When Rb$_{2}$LiTiF$_{6}$ (Immm, #71) is calculated with r²SCAN+U, the total magnetic moment per atom is 0.10 μB/atom.

When LaRu2GeP (I4mm) is calculated with DFT (r2SCAN), the shear modulus G is 81.4 GPa, the Young's modulus E is 201 GPa, the ν is 0.23, the ρ is 8.23 g cm⁻³, the bulk modulus −V(∂P/∂V) is 117 GPa and the A$_{U}$ is 0.66.

We ran DFT (r2SCAN) on Na$_{4}$Rh$_{3}$IrSe$_{8}$ (R$\bar{3}$m, #166) and found that its E$_{hull}$ is 22 meV per atom, its atomization energy per atom is 3.80 eV atom⁻¹, its ρ is 6.23 g cm⁻³ and its ΔH$_{f}$ (incl. SOC) is -0.804 eV atom⁻¹.

When CoFeSe4 (P21/c) is calculated with DFT (r2SCAN), the total magnetic moment per atom is 0.17 μB/atom.

We ran DFT (r2SCAN) on K4OsO4 (I4/m) and found that its zz component of the K electric-field-gradient tensor in its principal axis system is 2.61 ×10²¹ V/m², its asymmetry parameter of the electric field gradient at K is 0.15, its K quadrupolar coupling constant C$_{Q}$ (absolute value) is 3.80 MHz, its position of the highest-frequency peak in the potassium NQR spectrum is 1.91 MHz, its zz component of the O electric-field-gradient tensor in its principal axis system is -2.25 ×10²¹ V/m² and its asymmetry parameter of the electric field gradient at O is 0.92.

When NaAcO$_{2}$ (I4$_{1}$/amd, #141) is calculated with hybrid DFT (HSE06), the computed electronic band gap is 3.57 eV.

We ran DFT (r2SCAN) on the (210) face of Zn$_{4}$SeS$_{3}$ (P$\bar{4}$3m, #215) and found that its surface energy is 0.87 J/m².

When Pb$_{2}$B$_{2}$O$_{5}$ (P1, #1) is calculated with DFT (r2SCAN) (remark: signs depend on the cell's orientation), the piezoelectric tensor component e$_{21}$ is 0.20 C/m2, the piezoelectric tensor component e$_{22}$ is -0.07 C/m2, the piezoelectric tensor component e$_{23}$ is 0.03 C/m2, the piezoelectric tensor component e$_{24}$ is -0.02 C/m2, the piezoelectric tensor component e$_{25}$ is 0.03 C/m2 and the piezoelectric tensor component e$_{26}$ is -0.24 C/m2.

When MgAs$_{2}$Te$_{2}$Se$_{2}$ (R$\bar{3}$m, #166) is calculated with phonons at Γ and the response to a field (r²SCAN+rVV10), the static relative permittivity supplied to AMSET is 117.7 and the effective polar phonon energy is 24 meV.

We ran r²SCAN+rVV10 with HSE06 band edges on hexagonal MoS$_{2}$(0001) with a VB(001) overlayer (remark: this method failed a lab check: a barrier's change between two metals on one substrate) and found that its Schottky barrier Φ$_{n}$ is 0.478 eV and its Schottky barrier Φ$_{p}$ is 0.968 eV.

When Y$_{2}$Au$_{3}$Zn$_{4}$Ga (P$\bar{4}$m2, #115) is calculated with DFT (r2SCAN), the D(E$_{F}$) with spin-orbit interaction is 0.43 per eV per atom.

When KLiNb$_{2}$S$_{6}$ (R3, #146) (+3% biaxial strain in the (10-10) plane) is calculated with DFT (PBEsol), the atomic volume is 26.3 Å3/atom.

We ran r²SCAN shifted to the HSE06 gap on Sr$_{2}$PdHfO$_{6}$ (Fm$\bar{3}$m, #225) and found that its direct-transition absorption onset at α = 10 × 10⁴ cm⁻¹ is 3.96 eV, its direct optical absorption coefficient α at λ = 589 nm is 0.00 per μm and its photovoltaic efficiency limit of a 0.5 μm film from direct optical transitions is 1.7 %.

We ran DFT (PBEsol) on a film, in (10$\bar{1}$0) orientation, of Mg$_{3}$Y$_{3}$Ir$_{2}$Au (about 13 Å thick (on the ordered crystal's own axes), with La for the outermost Y) and found that its workfunction is 2.52 eV.

We ran DFT (r2SCAN) on YHf$_{3}$Al$_{8}$ (R3m, #160) and found that its R at λ = 450 nm is 59 %, its R at λ = 550 nm is 62 %, its R at λ = 633 nm is 59 % and its R at λ = 650 nm is 59 %.

When Rb2PbUO6 (Fm-3m) is calculated with DFT (r2SCAN), the n-type DOS effective mass is 10 mₑ, the effective conduction band density of states (300 K) is 8e+20 cm⁻³, the splitting between the lowest and second-lowest conduction bands is 0.05 eV, the hole mass is 1.7 mₑ, the m$_{h}$* (DOS) is 13 mₑ and the effective DOS N$_{v}$ (T = 300 K) is 1.2e+21 cm⁻³.

We ran DFT (r2SCAN) on CaMg$_{14}$Hf (P4/mmm, #123) and found that its unscreened plasma energy of the conduction electrons is 4.14 eV, its lowest volume plasmon energy E$_{p}$ is 11.11 eV, its localized surface plasmon resonance quality factor −ε$_{1}$/ε$_{2}$ at 633 nm is 1.1, its α$_{s}$ (opaque sample) is 22 %, its VLT (10 nm film) is 21 % and its hyperbolic window width is 0.00 eV.

We ran hybrid DFT (HSE06) on KLaCu2B2S6 (P1) and found that its computed electronic band gap is 2.98 eV.

When NiIBr (P63mc) is calculated with r²SCAN+U+rVV10, the ab-plane hole mass is 0.87 mₑ.

We ran DFT (LDA) on the (001) face of VMo$_{2}$ (I4/mmm, #139) (13.8 Å film) and found that its workfunction is 4.40 eV.

When Cu$_{2}$SiTe$_{3}$ (Imm2, #44) is calculated with hybrid DFT (HSE06), the bandgap calculated with spin–orbit coupling (SOC) is 0.00 eV.

When a-Ge$_{0.29}$Si$_{0.32}$Se$_{0.39}$ is calculated with r²SCAN+rVV10 (remark: a learned potential made the glass), the harmonic c$_{V}$ at 100 K is 0.227 J/(g K), the harmonic c$_{V}$ at 150 K is 0.291 J/(g K), the harmonic c$_{V}$ at 200 K is 0.329 J/(g K), the harmonic c$_{V}$ at 250 K is 0.353 J/(g K), the harmonic c$_{V}$ at room temperature is 0.368 J/(g K) and the harmonic c$_{V}$ at 400 K is 0.385 J/(g K).

When MgSbAsO$_{6}$ (P$\bar{3}$1c, #163) (at 300 K) is calculated with DFT (r2SCAN), the lattice thermal conductivity along the a axis within a single 100 nm grain is 9.2 W/(m·K), the grain-interior phonon thermal conductivity parallel to b at 100 nm grain size is 9.2 W/(m·K) and the c-axis lattice thermal conductivity of a single 100 nm grain is 3.9 W/(m·K).

We ran PET-MAD-S 1.6 (machine-learned potential) on CsCdP (P4/nmm) and found that its G$_{Hill}$ is 16.36 GPa, its Hill-averaged Young's modulus is 39.84 GPa, its elastic stiffness constant C$_{11}$ is 55.28 GPa, its elastic stiffness constant C$_{12}$ is 9.82 GPa, its elastic stiffness constant C$_{13}$ is 14.91 GPa and its elastic stiffness constant C$_{33}$ is 29.06 GPa.